rhombohedral InGa2AlP4 (space group R3m, rhombohedral)
functional: PET-OMAD-S (machine-learned potential)
cell volume V (hexagonal axes): 515.4 Å³
number of formula units Z: 3
volume per atom: 21.48 Å³

cubic Ta7Co (space group Pm-3, cubic)
functional: SevenNet-0 (machine-learned potential)
unit-cell volume: 140.5 Å³
number of formula units Z: 1

rhombohedral Zr3SeS5 (space group R3, rhombohedral)
functional: rVV10
volume of the conventional unit cell (hexagonal axes): 638.1 Å³
number of atoms in the cell: 27

tetragonal Al2GeTe (space group P-4m2, tetragonal)
functional: DFT (r2SCAN)
unit cell volume: 106.8 Å³
number of atoms in the cell: 4
volume per atom: 26.70 Å³

orthorhombic Sc4BiAs2Te (space group Cmmm, orthorhombic)
functional: MS1
cell volume (Z = 2): 376.1 Å³

triclinic K2(NO2)(NO3) (space group P1, triclinic)
functional: DFT (r2SCAN)
volume of the unit cell: 146.9 Å³
number of formula units Z: 1

monoclinic BeMg3SeTe3 (space group Cm, monoclinic)
functional: DFT (r2SCAN)
cell volume V: 462.8 Å³
number of atoms in the cell: 16

tetragonal Ru2NiPdSi2 (space group P4/mmm, tetragonal)
functional: DFT (r2SCAN)
volume of the conventional unit cell: 76.30 Å³
number of formula units Z: 1

Zn3CdSn4As6Sb2 (space group P1)
functional: DFT (r2SCAN)
unit cell volume: 441.1 Å³
number of atoms in the cell: 16

triclinic Ag2HgGeTeS3 (space group P1, triclinic)
functional: PET-OMAD-S (machine-learned potential)
conventional cell volume: 194.4 Å³
number of formula units Z: 1

NaSmP2S6 (space group P21/c)
functional: SCAN
conventional cell volume (40 atoms): 880.8 Å³

cubic BaTaO3 (space group Pm-3m, cubic)
functional: DFT (PBE)
cell volume (Z = 1): 69.91 Å³

tetragonal Mn5FeIr4 (space group I41md, tetragonal)
functional: DFT (r2SCAN)
cell volume V (40 atoms): 540.0 Å³

cubic tricesium antimonide (space group Fm-3m, cubic)
functional: PET-OMAD-S (machine-learned potential)
volume of the conventional unit cell: 733.1 Å³
number of formula units Z: 4

CdSb4Te7 (space group P-3m1)
functional: r2SCAN+rVV10
unit-cell volume (Z = 1): 384.8 Å³

tetragonal Co4Ni2Al3In3 (space group I4/mmm, tetragonal)
functional: PET-OMat-S (machine-learned potential)
unit cell volume (24 atoms): 327.3 Å³

Rb3TeF (space group Pm-3m)
functional: r2SCAN+D3(BJ)-ATM
unit cell volume: 165.1 Å³
number of atoms in the cell: 5

ZnWO4 (space group I41/a)
functional: hybrid DFT (HSE06)
conventional cell volume (24 atoms): 280.5 Å³
volume per atom: 11.69 Å³

tetragonal Sr3Ga2O6 (space group I4/mmm, tetragonal)
functional: DFT (r2SCAN)
cell volume (22 atoms): 299.0 Å³

hexagonal Nb6Mn6Si4BAs (space group P-62m, hexagonal)
functional: DFT (r2SCAN)
unit cell volume: 252.9 Å³
number of formula units Z: 1

cubic MgNi3N (space group Pm-3m, cubic)
functional: DFT (r2SCAN)
volume of the unit cell (5 atoms): 53.90 Å³

hexagonal Fe4InGaN2 (space group P-6m2, hexagonal)
functional: DFT (PBEsol)
cell volume V: 87.80 Å³
number of formula units Z: 1

hexagonal Ca3Ge5 (space group P-62m, hexagonal)
functional: DFT (r2SCAN)
unit cell volume: 187.9 Å³
number of formula units Z: 1
volume per atom: 23.49 Å³

orthorhombic BC2N (space group Pmm2, orthorhombic)
functional: PET-MAD-S 1.6 (machine-learned potential)
unit cell volume (Z = 1): 23.43 Å³

orthorhombic CuBe2BS4 (space group Pmn21, orthorhombic)
functional: DFT (PBEsol)
volume of the conventional unit cell (Z = 2): 223.8 Å³
volume per atom: 13.99 Å³

NbW3O8 (space group Cm)
functional: DFT (PBEsol)
unit-cell volume (24 atoms): 294.8 Å³

triclinic CsPuBS4 (space group P-1, triclinic)
functional: DFT (r2SCAN)
volume of the unit cell (14 atoms): 347.5 Å³

rhombohedral LiPd2Ag2 (space group R-3m, rhombohedral)
functional: DFT (r2SCAN)
volume of the unit cell (hexagonal axes, 15 atoms): 231.2 Å³

B2 YRh (space group Pm-3m)
functional: SevenNet-l3i5 (machine-learned potential)
conventional cell volume (Z = 1): 40.78 Å³

SrCa4Ir (space group Immm)
functional: DFT (r2SCAN)
unit cell volume (Z = 4): 920.6 Å³

Hf3TiN (space group Pm-3m)
functional: MS-B86bl
volume of the conventional unit cell: 86.83 Å³
number of atoms in the cell: 5
volume per atom: 17.37 Å³

Au2HgGeTe4 (space group I-42m)
functional: hybrid DFT (HSE06)
unit cell volume: 505.3 Å³
number of atoms in the cell: 16